Calculated properties

* Cu₂C₃N₃H₃I₂ (Cmc2₁), conduction electrons: HSE06 with spin–orbit coupling thermopower S with 1e+18 carriers/cm³ at 300 K -646 μV K⁻¹, thermopower S with 1e+19 carriers/cm³ at 300 K -448 μV K⁻¹, thermopower S with 1e+20 carriers/cm³ at 300 K -256 μV K⁻¹, thermopower S with 1e+21 carriers/cm³ at 300 K -94 μV K⁻¹
* BiYS₃ (P2₁/m), at 600 K: r2SCAN+rVV10 upper cut-off frequency enclosing 50% of the integrated spectral thermal conductivity κ(ω) 34 cm-1, upper cut-off frequency enclosing 90% of the integrated spectral thermal conductivity κ(ω) 98 cm-1
* (0001) Zr₇Cs₃BCl₂₀ surface (R3̄c), terminated by 5 Cl (out of ZrCl₁₂), with 3 Zr, Cs₃BCl₆, Cl, 3 Zr and ZrCl₁₂ beneath and, on the other side, Cl-terminated, with ZrCl₇ (out of ZrCl₁₂) and 3 Zr beneath: r2SCAN+rVV10 surface energy averaged over both terminations 0.37 J m⁻², occupied surface-state energy relative to the VBM 0.25 eV, directionally averaged mean tensile surface stress f 0.1 N/m
* ThO₂(110) (fluorite structure)/Rh(111) interface: r2SCAN+rVV10 (remark: this method failed a lab check: a work of adhesion's change between two substrates) interfacial work of separation 1.25 J m⁻², work of adhesion W_ad (at most 2γ_metal) 1.25 J m⁻², contact angle 122 degrees
* TaScS₄ (C2/m): r2SCAN+rVV10 G-modulus 27.4 GPa, Young's modulus of elasticity 66.4 GPa, Poisson's ratio ν 0.21, crystal density 4.62 g/cm3, bulk modulus (K) 30.4 GPa, A^U 4.7
* krypton (P6₃/mmc), at 1.5 GPa: HSE06+BSE E_b (lowest direct exciton) 1.333 eV, lowest bright exciton energy 7.468 eV, index of refraction at 589 nm (excitons included) 1.604 [expt.: Kr (solid, Fm-3m) at ambient pressure: exciton binding energy 1.5 eV (single crystal, n=1 Frenkel exciton), refractive index 1.346 (at 546.1 nm, solid at the triple point)]
* ScFeBa₂O₆ (Fm3̄m): HSE06 magnitude of the largest Fe magnetic moment within atomic spheres 2.74 μ_B
* Pd₄Ca₂GeSb₃ (P4̄m2): r2SCAN width of the photon-energy range with hyperbolic dispersion 0.00 eV, average imaginary part of the interband relative permittivity (800–2500 nm) 31
* tellurium trioxide (R3̄c), conduction electrons: PBEsol on HSE06 bands 300 K effective mass for conductivity in the a direction 0.60 mₑ, c-axis conductivity mass at 300 K 0.43 mₑ
* SnCa₃Sr₃S₈ (R3̄m), conduction electrons: HSE06 with spin–orbit coupling thermopower S with 1e+18 carriers/cm³ at 300 K -368 μV K⁻¹, thermopower S with 1e+19 carriers/cm³ at 300 K -182 μV K⁻¹, thermopower S with 1e+20 carriers/cm³ at 300 K -54 μV K⁻¹
* LiNaPo (Pnma): r2SCAN+rVV10 ΔE(VB1–VB2) 0.03 eV
* NpBaTlCl₆ (P3̄1c): r2SCAN+U spontaneous magnetization 0.14 T
* Zn₄Pd₂Mg₃ (C2/m): r2SCAN volume 16.2 Å^3/atom
* NiNaSi₂O₆ (C2/c): r2SCAN crystal density 3.78 g/cm3, decomposition energy (negative if stable) 46 meV per atom, energy of cohesion 5.57 eV atom⁻¹
* InAuCa₄ (C2/c): r2SCAN DOS at E_F with SOC 0.69 per eV per atom
* Cu5FeO8 (F-43m): r2SCAN+U ΔE_f -0.92 eV atom⁻¹
* WMo2CrC4 (Imm2), Imm2 order with 44% unlike pairs: PBEsol ΔE_f -0.15 eV atom⁻¹
* Bi₂TeS₂ (Pnma): r2SCAN with the gap of HSE06, with independent particles k_film(365 nm) 2.65, n (film, λ = 365 nm) 3.95
* CH₇N₇O₄ (Pc), at 1 GPa: HSE06+D3(BJ) calculated band gap E_g 3.82 eV
* Mo₂Sr₅N₇ (P1̄): r2SCAN mean Bader basin volume V_Bader of Sr 18.3 Å^3, mean Bader basin volume V_Bader of Mo 12.6 Å^3, mean Bader basin volume V_Bader of N 19.0 Å^3
* BaSrTiTe2Se2 (P21): PET-OMat-S (machine-learned potential) (remark: doubtful: the cell and its end members may not have kept one structure) ΔE_mix vs. P21/m BaSrTiSe₄ and P21/m BaSrTiTe₄ 4.879 meV per atom
* lanthanum oxide, diffusion of La-site Be via La vacancies, hexagonal, 4- charge state: r2SCAN (remark: The guest and the vacancy have formal charges of one sign, so they may repel, and be kept together only by the definition; this method missed its lab check) E_mig (within the (0 0 1) plane) 0.84 eV
* ordered Cd₀.₅Zn₀.₅Al₂O₄ (R3m): LDA (remark: doubtful: it includes the strain energy of another functional's geometry) ΔE_f -2.82 eV atom⁻¹
* K3TaF8 (P63mc): r2SCAN net magnetic moment μ 0.00 μB/atom